HISS predicts that BaRhSbO6 (P312, No. 149) has a hole effective mass (harmonic mean over directions) of 2.278 m0 and a highest spin magnetic moment among all atomic sites of 1.135 μ_B. DFT (PBEsol) gives InGa2P2As (I-4m2) (at 1.5 GPa) a calculated minimum direct band gap of 0.805 eV. DFT (r2SCAN) gives a (110)-oriented surface of Cu3Au-type Ni3In (terminated by NiIn over 2 Ni) a WF of 4.22 eV. r2SCAN+rVV10 gives P63/mmc Pt2Si3(0001) on R-3m RbSmS2(10-14) a minimum atom–atom distance between film and substrate of 2.18 Å and an interface dipole potential step ΔV of 1.44 eV.